Simulation summary

Q: What does r2SCAN+rVV10 give for orthorhombic Te$_{5}$Y$_{2}$ (space group Cmcm)?
A: The center-to-center distance between adjacent layers in the bulk is 21.78 angstrom and the d$_{min}$ (interlayer, atom to atom) is 4.32 angstrom.